- alpha-Sb2O3: MACE-MPA-0 (a learned potential that was trained on PBE), at its own relaxed structure and not DFT's conventional cell volume (80 atoms) 1601 Å³
- CoV11 (space group Immm): MEAM (force field) conventional cell volume (Z = 2) 323.5 Å³
- B1 LiCl: r²SCAN conventional cell volume (8 atoms) 134.3 Å³, volume per atom 16.79 Å³
- LiEuS2O8 (space group P-4n2): r²SCAN conventional cell volume (Z = 2) 354.7 Å³, volume per atom 14.78 Å³
- Li2CaThTe4 (space group P2/m): CAM-B3LYP conventional cell volume 248.5 Å³, number of formula units Z 1
- HfTh2Sc15Ca6O32 (space group Pm): r²SCAN conventional cell volume 672.6 Å³, number of formula units Z 1
- wurtz-stannite GaCd2AgS4: r2SCAN+rVV10 conventional cell volume (16 atoms) 370.1 Å³
- InLa4RbTe4 (space group C2/m): r2SCAN+rVV10 conventional cell volume (60 atoms) 2206 Å³, volume per atom 36.76 Å³
- CuIr2Sr2Si3 (space group Amm2): r²SCAN conventional cell volume 302.6 Å³, number of atoms in the cell 16
- AuCuSr4Sb2 (space group P4/mmm): MACE-MPA-0 (machine-learned potential) conventional cell volume 247.0 Å³, number of formula units Z 1, volume per atom 30.88 Å³
- Fe4Zr3Si4 (space group Immm): r²SCAN conventional cell volume 324.3 Å³, number of atoms in the cell 22
- francisite (BiCu3O8Se2Cl): revPBE conventional cell volume 496.5 Å³, number of atoms in the cell 30
- fluorite-type LaH2 (space group Fm-3m): r²SCAN conventional cell volume (Z = 4) 181.2 Å³
- Au2NiSb6 (space group P-31m): r²SCAN conventional cell volume (9 atoms) 222.9 Å³
- Nb6IrSn (space group Pm-3): HSEsol conventional cell volume 137.7 Å³, number of atoms in the cell 8
- B2 CoHf: LDA (remark: doubtful) conventional cell volume (Z = 1) 29.19 Å³
- CdCaF4 (space group P4/mmm): LDA conventional cell volume 74.57 Å³, number of formula units Z 1
- La4Ni2O9 (space group P42/nnm): r2SCAN+U conventional cell volume (30 atoms) 383.4 Å³
- Ru2CuAl3 (space group Cmmm): GGA-PBEsol conventional cell volume (12 atoms) 156.5 Å³, volume per atom 13.04 Å³
- RbCsGeF6 (space group F-43m): PBE+D3(BJ) conventional cell volume 705.4 Å³, number of atoms in the cell 36
- Ti3GeC2 (space group P63/mmc): AM05 conventional cell volume (12 atoms) 143.5 Å³
- Al3InSb2As2 (space group Cm): r²SCAN conventional cell volume 437.8 Å³, number of formula units Z 2
- Zn2CuBa (space group R3m): r²SCAN conventional cell volume (hexagonal axes, Z = 3) 281.6 Å³, volume per atom 23.47 Å³
- Ga2NP (space group R3m): MACE-MPA-0 (machine-learned potential) conventional cell volume (hexagonal axes) 194.4 Å³, number of atoms in the cell 12